AgCrTiS₄ (space group I2₁2₁2₁), at 300 K by DFT-r2SCAN => cubic anharmonic force as a percentage of the harmonic force at classical thermal displacements 19, 100 × τ_4ph⁻¹/τ_total⁻¹ for heat-carrying modes 12, Wigner coherence term as a percentage of total κ_L 14
CaV₄O₉ (space group P4/n), at 300 K by r2SCAN+U => cubic anharmonic force as a percentage of the harmonic force at classical thermal displacements 15, 100 × τ_4ph⁻¹/τ_total⁻¹ for heat-carrying modes 6, Wigner coherence term as a percentage of total κ_L 6
SrZnOS (strontium zinc oxysulfide) (space group P6₃mc), at 300 K by DFT-r2SCAN => cubic anharmonic force as a percentage of the harmonic force at classical thermal displacements 22, 100 × τ_4ph⁻¹/τ_total⁻¹ for heat-carrying modes 11, Wigner coherence term as a percentage of total κ_L 1
BaPdRhO₆ (space group P312), at 300 K by DFT-r2SCAN => cubic anharmonic force as a percentage of the harmonic force at classical thermal displacements 15, 100 × τ_4ph⁻¹/τ_total⁻¹ for heat-carrying modes 8, Wigner coherence term as a percentage of total κ_L 3
BaSr₅S₆ (space group C2/m), at 600 K by r2SCAN+rVV10 => cubic anharmonic force as a percentage of the harmonic force at classical thermal displacements 25, 100 × τ_4ph⁻¹/τ_total⁻¹ for heat-carrying modes 11
t-aluminum fluoride, at 300 K by DFT-r2SCAN => cubic anharmonic force as a percentage of the harmonic force at classical thermal displacements 15, 100 × τ_4ph⁻¹/τ_total⁻¹ for heat-carrying modes 12, Wigner coherence term as a percentage of total κ_L 31
Ca3EuBr8 (space group R-3m), at 300 K by r2SCAN+rVV10 => cubic anharmonic force as a percentage of the harmonic force at classical thermal displacements 25, 100 × τ_4ph⁻¹/τ_total⁻¹ for heat-carrying modes 19, Wigner coherence term as a percentage of total κ_L 8
Ge₂SeS (space group Pmc2₁), at 600 K by r2SCAN+rVV10 => cubic anharmonic force as a percentage of the harmonic force at classical thermal displacements 26, 100 × τ_4ph⁻¹/τ_total⁻¹ for heat-carrying modes 18, Wigner coherence term as a percentage of total κ_L 6
MgSiS₃ (space group P2₁/m), at 300 K by r2SCAN+rVV10 => cubic anharmonic force as a percentage of the harmonic force at classical thermal displacements 17, 100 × τ_4ph⁻¹/τ_total⁻¹ for heat-carrying modes 10, Wigner coherence term as a percentage of total κ_L 3
NiRhTaO₆ (space group P4₂nm), at 300 K by r2SCAN+U => cubic anharmonic force as a percentage of the harmonic force at classical thermal displacements 15, 100 × τ_4ph⁻¹/τ_total⁻¹ for heat-carrying modes 9, Wigner coherence term as a percentage of total κ_L 6
Y2BiO2 (space group I4/mmm), at 600 K by DFT-r2SCAN => cubic anharmonic force as a percentage of the harmonic force at classical thermal displacements 20, 100 × τ_4ph⁻¹/τ_total⁻¹ for heat-carrying modes 18, Wigner coherence term as a percentage of total κ_L 6
half-Heusler lithium zinc nitride, at 300 K by DFT-r2SCAN => cubic anharmonic force as a percentage of the harmonic force at classical thermal displacements 20, 100 × τ_4ph⁻¹/τ_total⁻¹ for heat-carrying modes 16, Wigner coherence term as a percentage of total κ_L 2
MnVO(PO4) (space group P-1), at 300 K by r2SCAN+U => cubic anharmonic force as a percentage of the harmonic force at classical thermal displacements 14, 100 × τ_4ph⁻¹/τ_total⁻¹ for heat-carrying modes 6, Wigner coherence term as a percentage of total κ_L 5
Mg₂CoV₂O₈ (space group Cmce), at 300 K by r2SCAN+U => cubic anharmonic force as a percentage of the harmonic force at classical thermal displacements 15, 100 × τ_4ph⁻¹/τ_total⁻¹ for heat-carrying modes 4, Wigner coherence term as a percentage of total κ_L 7
high-temperature barium metasilicate, at 300 K by DFT-r2SCAN => cubic anharmonic force as a percentage of the harmonic force at classical thermal displacements 15
MgBe₂N₂ (space group P-3m1), at 300 K by DFT-r2SCAN => cubic anharmonic force as a percentage of the harmonic force at classical thermal displacements 11, 100 × τ_4ph⁻¹/τ_total⁻¹ for heat-carrying modes 4, Wigner coherence term as a percentage of total κ_L 1
InAlSe₃ (space group Cmc2₁), at 300 K by r2SCAN+rVV10 => cubic anharmonic force as a percentage of the harmonic force at classical thermal displacements 18, 100 × τ_4ph⁻¹/τ_total⁻¹ for heat-carrying modes 7, Wigner coherence term as a percentage of total κ_L 3
YScCF₂ (space group P3m1), at 300 K by DFT-r2SCAN => cubic anharmonic force as a percentage of the harmonic force at classical thermal displacements 14, 100 × τ_4ph⁻¹/τ_total⁻¹ for heat-carrying modes 9, Wigner coherence term as a percentage of total κ_L 7
Sr2Ag(BO3)2 (space group C2/m), at 300 K by DFT-r2SCAN => cubic anharmonic force as a percentage of the harmonic force at classical thermal displacements 15, 100 × τ_4ph⁻¹/τ_total⁻¹ for heat-carrying modes 14, Wigner coherence term as a percentage of total κ_L 11
Ba₂Hf₃O₈ (space group C2/m), at 300 K by DFT-r2SCAN => cubic anharmonic force as a percentage of the harmonic force at classical thermal displacements 15, 100 × τ_4ph⁻¹/τ_total⁻¹ for heat-carrying modes 4, Wigner coherence term as a percentage of total κ_L 5
GdBiO₄ (space group P2₁/c), at 600 K by DFT-r2SCAN => cubic anharmonic force as a percentage of the harmonic force at classical thermal displacements 22, 100 × τ_4ph⁻¹/τ_total⁻¹ for heat-carrying modes 19, Wigner coherence term as a percentage of total κ_L 29
MnAl2AsO8 (space group Cmmm), at 300 K by r2SCAN+U => cubic anharmonic force as a percentage of the harmonic force at classical thermal displacements 14, 100 × τ_4ph⁻¹/τ_total⁻¹ for heat-carrying modes 3, Wigner coherence term as a percentage of total κ_L 1
Li₂TaNbO₆ (space group R3), at 300 K by DFT-r2SCAN => cubic anharmonic force as a percentage of the harmonic force at classical thermal displacements 16, 100 × τ_4ph⁻¹/τ_total⁻¹ for heat-carrying modes 6, Wigner coherence term as a percentage of total κ_L 9
YbHCl (space group P4/nmm), at 300 K by DFT-r2SCAN => cubic anharmonic force as a percentage of the harmonic force at classical thermal displacements 19, 100 × τ_4ph⁻¹/τ_total⁻¹ for heat-carrying modes 8, Wigner coherence term as a percentage of total κ_L 2
InGaSeS₂ (space group Cmc2₁), at 300 K by r2SCAN+rVV10 => cubic anharmonic force as a percentage of the harmonic force at classical thermal displacements 18, 100 × τ_4ph⁻¹/τ_total⁻¹ for heat-carrying modes 6, Wigner coherence term as a percentage of total κ_L 2
PtS (space group P42/m), at 600 K by DFT-r2SCAN => cubic anharmonic force as a percentage of the harmonic force at classical thermal displacements 18, 100 × τ_4ph⁻¹/τ_total⁻¹ for heat-carrying modes 25, Wigner coherence term as a percentage of total κ_L 1
Pb₂Ge(SeO₃)₄ (space group P2₁/c), at 600 K by DFT-r2SCAN => cubic anharmonic force as a percentage of the harmonic force at classical thermal displacements 21, 100 × τ_4ph⁻¹/τ_total⁻¹ for heat-carrying modes 18, Wigner coherence term as a percentage of total κ_L 45
C-type scandium oxide, at 300 K by DFT-r2SCAN => cubic anharmonic force as a percentage of the harmonic force at classical thermal displacements 13, 100 × τ_4ph⁻¹/τ_total⁻¹ for heat-carrying modes 2, Wigner coherence term as a percentage of total κ_L 8
Co₄MnS₈ (space group C2/m), at 300 K by DFT-r2SCAN => cubic anharmonic force as a percentage of the harmonic force at classical thermal displacements 17, 100 × τ_4ph⁻¹/τ_total⁻¹ for heat-carrying modes 4, Wigner coherence term as a percentage of total κ_L 2
TiOBr (titanium oxybromide) (space group Pmmn), at 600 K by r2SCAN+U+rVV10 => cubic anharmonic force as a percentage of the harmonic force at classical thermal displacements 24, 100 × τ_4ph⁻¹/τ_total⁻¹ for heat-carrying modes 25, Wigner coherence term as a percentage of total κ_L 6
Ba₃Al₁₀GeO₂₀ (space group C2/m), at 300 K by DFT-r2SCAN => cubic anharmonic force as a percentage of the harmonic force at classical thermal displacements 14, 100 × τ_4ph⁻¹/τ_total⁻¹ for heat-carrying modes 9, Wigner coherence term as a percentage of total κ_L 12
Ta₂RuPtSn₂ (space group I-42d), at 300 K by DFT-r2SCAN => cubic anharmonic force as a percentage of the harmonic force at classical thermal displacements 12, 100 × τ_4ph⁻¹/τ_total⁻¹ for heat-carrying modes 3, Wigner coherence term as a percentage of total κ_L 2